compound  symmetry  system  functional  electronic heat capacity coefficient γ [mJ/(mol K²)]  experimental value
hcp Co  P63/mmc  +4.5% shear strain between [1-100] and [0001]  PBEsol+DMFT  12.79  unstrained Co (P63/mmc): Sommerfeld coefficient 4.73 mJ/(mol K²) (low-temperature specific heat)
Pd4Pt3  R3  -  PBEsol+DMFT  32.123  -